DFT results

Calculations on WTiPt2 (Cmmm) with SevenNet-l3i5 (machine-learned potential) yield a unit cell volume of 123.4 Å³ and a number of atoms in the cell of 8.

With SevenNet-0 (machine-learned potential), we obtain for Ti3Ag2NiGaAl2 (Amm2) (remark: doubtful: it relaxed to a cell whose proportions differ from the given one's by over 8%) a unit cell volume of 282.9 Å³, a number of atoms in the cell of 18 and a volume per atom of 15.71 Å³.

With r²SCAN+rVV10, we obtain for RbTa(PO4)2 (C2/m) a unit cell volume of 366.5 Å³, a number of atoms in the cell of 24 and a volume per atom of 15.27 Å³.

Calculations on Sn2GeSi3As8 (Pm) with DFT (PBEsol) yield a unit cell volume (14 atoms) of 343.7 Å³.

With r2SCAN meta-GGA, we obtain for ReIrB4 (Pmma) a unit cell volume of 110.0 Å³, a number of atoms in the cell of 12 and a volume per atom of 9.170 Å³.

Calculations on MoFe4 (I4/mmm) with EAM (force field) yield a unit cell volume (10 atoms) of 124.9 Å³ and a volume per atom of 12.49 Å³.

Calculations on MgBe2S3 (R3m) with HSE06 hybrid DFT yield a unit cell volume (hexagonal axes) of 287.6 Å³ and a number of formula units Z of 3.

With PET-OMAD-S (machine-learned potential), we obtain for In2NP (P3m1) a unit cell volume of 80.71 Å³, a number of atoms in the cell of 4 and a volume per atom of 20.18 Å³.

Calculations on NaLuTiO4 (P-421m) with r²SCAN+rVV10 yield a unit cell volume (Z = 4) of 339.4 Å³.

With r2SCAN meta-GGA, we obtain for MnNiSn4 (I422) a unit cell volume of 238.7 Å³ and a number of formula units Z of 2.

With MACE-MPA-0 (machine-learned potential), we obtain for Pt2CuAl2 (P3m1) a unit cell volume (Z = 1) of 80.29 Å³ and a volume per atom of 16.06 Å³.

With r2SCAN meta-GGA, we obtain for InTa5S8 (C2/m) a unit cell volume of 530.0 Å³ and a number of formula units Z of 2.